Formula	Space group	Functional	Result
PrWN3	Pnma	r2SCAN	volume of the conventional unit cell 250.6 Å³; number of atoms in the cell 20; volume per atom 12.53 Å³
CdZn2O3	Cm, monoclinic	PET-OMat-S (machine-learned potential)	volume of the conventional unit cell 332.3 Å³; number of formula units Z 4; volume per atom 13.85 Å³
Zr6ZnSb2	P-62m, hexagonal	r2SCAN	volume of the conventional unit cell (Z = 1) 197.6 Å³
Zn2SiGeP4	I-4, tetragonal	HSE06	volume of the conventional unit cell 313.6 Å³; number of formula units Z 2
magnesiochromite (magnesium chromite)	-	r2SCAN	volume of the conventional unit cell 580.2 Å³; number of atoms in the cell 56
Ta2W3Si10	I4/mmm, tetragonal	r2SCAN+rVV10	volume of the conventional unit cell 412.5 Å³; number of atoms in the cell 30; volume per atom 13.75 Å³
Ag8CuSn3	P3m1, trigonal	SevenNet-0 (machine-learned potential)	volume of the conventional unit cell (Z = 1) 241.6 Å³
Hf4C	Pm-3m, cubic	MS-PBEl	volume of the conventional unit cell 93.29 Å³; number of formula units Z 1
PdSeS	P2_13, cubic	SevenNet-0 (machine-learned potential)	volume of the conventional unit cell 225.0 Å³; number of formula units Z 4; volume per atom 18.75 Å³
V3WCr	C2/m, monoclinic	PET-OMat-S (machine-learned potential)	volume of the conventional unit cell (Z = 4) 271.4 Å³
Fe3PtN	Pm-3m	r2SCAN	volume of the conventional unit cell 56.90 Å³; number of formula units Z 1
Hf2Si2SeS	P4mm	r2SCAN	volume of the conventional unit cell 106.4 Å³; number of formula units Z 1; volume per atom 17.74 Å³